DFT results

formula, symmetry, method, remark, result
rhombohedral Tl2SrMgCl6, No. 148, r2SCAN+rVV10, -, ΔE_hull 42 meV atom⁻¹; energy of cohesion 3.64 eV/atom; crystallographic density Dx 4.34 g/cm^3; formation energy E_f calculated with spin–orbit coupling (SOC) -1.971 eV/atom
monoclinic Mg2O(SO4), No. 12, r2SCAN, -, ΔE_hull 50 meV atom⁻¹; energy of cohesion 4.86 eV/atom; crystallographic density Dx 2.64 g/cm^3
CsTlAg2F6, R3, r2SCAN, -, ΔE_hull 60 meV atom⁻¹; energy of cohesion 3.24 eV/atom; crystallographic density Dx 5.95 g/cm^3; formation energy E_f calculated with spin–orbit coupling (SOC) -1.847 eV/atom
Ca2MgMoO6, P21/c, r2SCAN, -, ΔE_hull 0.0 meV atom⁻¹; energy of cohesion 5.75 eV/atom; crystallographic density Dx 4.28 g/cm^3
orthorhombic FrTlNiF6, No. 74, r2SCAN+U, -, ΔE_hull 0.0 meV atom⁻¹; crystallographic density Dx 6.22 g/cm^3; formation energy E_f calculated with spin–orbit coupling (SOC) -2.353 eV/atom
monoclinic NiCoP2S6, No. 5, r2SCAN+rVV10, -, ΔE_hull 26 meV atom⁻¹; energy of cohesion 3.94 eV/atom; crystallographic density Dx 3.30 g/cm^3
K3Ra2AmO6, C2/m, r2SCAN, -, ΔE_hull 0.0 meV atom⁻¹; energy of cohesion 4.35 eV/atom; crystallographic density Dx 6.28 g/cm^3; formation energy E_f calculated with spin–orbit coupling (SOC) -2.330 eV/atom
tetragonal ordered Sr0.8Ca0.2F2, No. 87, r2SCAN, -, ΔE_hull 8 meV atom⁻¹; energy of cohesion 5.44 eV/atom; crystallographic density Dx 4.12 g/cm^3
monoclinic AcNp2O8, No. 8, r2SCAN+U, -, ΔE_hull 89 meV atom⁻¹; crystallographic density Dx 7.81 g/cm^3
tetragonal Ba2TmCu3O6, No. 123, r2SCAN, 4f levels left out, ΔE_hull 0.0 meV atom⁻¹; crystallographic density Dx 6.97 g/cm^3; total magnetic moment without the 4f contribution 0.00 μB per formula unit
tetragonal NiGeTaO6, No. 102, r2SCAN+U, -, ΔE_hull 99 meV atom⁻¹; crystallographic density Dx 7.36 g/cm^3; formation energy E_f calculated with spin–orbit coupling (SOC) -2.085 eV/atom
tetragonal Na2BaSiS4, No. 121, r2SCAN+rVV10, -, ΔE_hull 14 meV atom⁻¹; energy of cohesion 4.24 eV/atom; crystallographic density Dx 2.91 g/cm^3
orthorhombic Li3CuTe2, No. 72, r2SCAN, -, ΔE_hull 51 meV atom⁻¹; energy of cohesion 3.06 eV/atom; crystallographic density Dx 4.52 g/cm^3; formation energy E_f calculated with spin–orbit coupling (SOC) -0.857 eV/atom
Li2TaSbO6, R3, r2SCAN, -, ΔE_hull 9 meV atom⁻¹; energy of cohesion 5.46 eV/atom; crystallographic density Dx 6.60 g/cm^3; formation energy E_f calculated with spin–orbit coupling (SOC) -2.385 eV/atom
orthorhombic Ca3NbN3, No. 63, r2SCAN, -, ΔE_hull 5 meV atom⁻¹; energy of cohesion 5.07 eV/atom; crystallographic density Dx 3.55 g/cm^3
tetragonal AgIn4AlTe8, No. 111, r2SCAN+rVV10, -, ΔE_hull 8 meV atom⁻¹; energy of cohesion 3.09 eV/atom; crystallographic density Dx 5.58 g/cm^3; formation energy E_f calculated with spin–orbit coupling (SOC) -0.407 eV/atom
triclinic C2H4N8O6, No. 2, r2SCAN+rVV10, -, ΔE_hull 665 meV atom⁻¹; energy of cohesion 4.10 eV/atom; crystallographic density Dx 1.91 g/cm^3
hexagonal ordered Ba0.5Sr0.5As, No. 189, r2SCAN+rVV10, -, ΔE_hull 3 meV atom⁻¹; energy of cohesion 3.87 eV/atom; crystallographic density Dx 4.69 g/cm^3
monoclinic CeO(SeO4), No. 15, r2SCAN, -, ΔE_hull 39 meV atom⁻¹; energy of cohesion 4.87 eV/atom; crystallographic density Dx 4.11 g/cm^3
monoclinic Na2PtS3, No. 12, r2SCAN, -, ΔE_hull 0.0 meV atom⁻¹; energy of cohesion 3.67 eV/atom; crystallographic density Dx 4.87 g/cm^3; formation energy E_f calculated with spin–orbit coupling (SOC) -0.888 eV/atom
tetragonal Sr2AcGaO5, No. 140, r2SCAN, -, ΔE_hull 1 meV atom⁻¹; energy of cohesion 5.66 eV/atom; crystallographic density Dx 6.93 g/cm^3; formation energy E_f calculated with spin–orbit coupling (SOC) -2.970 eV/atom
C22H8I2O2, P21/c, r2SCAN+rVV10, -, ΔE_hull 214 meV atom⁻¹; energy of cohesion 5.81 eV/atom; crystallographic density Dx 2.43 g/cm^3; formation energy E_f calculated with spin–orbit coupling (SOC) -0.016 eV/atom
hexagonal PrZn3P3, No. 194, r2SCAN, 4f levels left out, ΔE_hull 0.0 meV atom⁻¹; crystallographic density Dx 5.04 g/cm^3
monoclinic OsBrCl6, No. 15, r2SCAN+rVV10, -, ΔE_hull 39 meV atom⁻¹; energy of cohesion 2.74 eV/atom; crystallographic density Dx 3.56 g/cm^3; formation energy E_f calculated with spin–orbit coupling (SOC) -0.503 eV/atom